Na2CuPS4 in #82 by r2SCAN -> electron effective mass m* 2.20 m_0